DFT results

GGA-PBEsol predicts that trigonal MgZn₅S₃Se₃ [No. 156] (under biaxial strain of +2.4% in the (0001) plane) has an atomic volume of 22.0 Å³/atom. r²SCAN predicts that orthorhombic NiTiS₂ [No. 62] has a ρλ product along the least favorable axis of 638 ×10⁻¹⁶ Ω m². r²SCAN gives Hf2NbGe [P4/mmm] a Hf 5d contribution to N(EF) in states per eV per Hf atom of 0.76, a Nb 4d contribution to N(EF) in states per eV per Nb atom of 0.95, a Ge 4s contribution to N(EF) in states per eV per Ge atom of 0.016 and a Ge 4p contribution to N(EF) in states per eV per Ge atom of 0.28. r²SCAN gives Ba3Lu2O7 [I4/mmm] a percentage lattice strain Δa/a at 1% volume dilatation of 0.34 and a percent expansion of the c axis for 1% volume expansion of 0.32. PET-OMat-S (machine-learned potential) gives Pb3Ge3S2Se4 [P-3m1] an atomic volume of 25.3 Å³/atom. DFT-LDA gives orthorhombic KZrF₅ [No. 71] a calculated smallest valence-to-conduction band gap at the same k-point of 6.030 eV. r²SCAN+rVV10 predicts that a substitutionally disordered alloy of InSb₀.₉₇₈N₀.₀₂₂ [No. 216] has an atomic volume of 34.1 Å³/atom. Experimentally, BaTiO3 (P4mm) has an electron mass of 6.5 m_e (n-type). r²SCAN predicts that orthorhombic BaTiO₃ ([010]–[100] shear strain: +3%) has an electron effective mass of 0.84 m_e. r²SCAN gives the monoclinic MgB₈H₆(001) surface [No. 12] a specific surface energy of 0.24 J/m². HISS gives triclinic Cr₃CoTe₄Br₄ [No. 1] a net spin moment of 0.75 Bohr magnetons per atom. r²SCAN+U predicts that Li4CoPtO6 [C2] has a magnetisation μ0M of 0.11 T. r²SCAN+rVV10 gives trigonal Ir₂WTe₆ [No. 162] a net spin moment of 0.00 Bohr magnetons per atom. r²SCAN+rVV10 gives tetragonal Rb₂TcIBr₅ [No. 107] an energy offset ΔE to the next same-spin valence band of 0.00 eV. r²SCAN + spin-orbit coupling predicts that monoclinic Ca₂Si₅N₈ [No. 9] has a spin splitting of the valence band of 1 meV and a spin-orbit-induced spin splitting in the conduction band of 0.00 meV. r²SCAN gives orthorhombic La₄NiPt₃ [No. 25] a C44 of 32.1 GPa, a C55 of 15.3 GPa and a C66 of 25.4 GPa. r²SCAN+rVV10 and r²SCAN gives tetragonal BaGe₂As₂ [No. 105] a Frohlich constant for electrons of 0.464, an e⁻ polaron binding energy of 7.9 meV, an electron polaron mass of 0.31 m_e, a Fröhlich polaron coupling constant for holes of 0.443, a stabilisation energy of the hole polaron of 7.5 meV and a polaronic hole mass of 0.29 m_e.